First-principles data

- F3FrOV in Pbam: r²SCAN+U cell volume per atom 17.9 Å³ per atom
- Zr-Ir-Sn compound Zr2Ir5Sn in Pbam: r²SCAN plasma frequency 2.59 eV, √⟨v_F²⟩ 3.51 ×10⁵ m/s, resistivity–mean free path product (ρλ) 27.3 ×10⁻¹⁶ Ω m², minimum plasma energy ħω_p 1.77 eV, ħω_p (max) 3.13 eV, product of resistivity and electron mean free path along the most favourable axis 19.3 ×10⁻¹⁶ Ω m²